[r2SCAN+rVV10] Cr2SiOSe4 (No. 160) (remark: the magnetic order is undecided): total magnetic moment per formula unit = 6.0 μB
[PBEsol+SOC] Ga5PtU (No. 123) (remark: doubtful): total magnetic moment per formula unit = 0.49 μB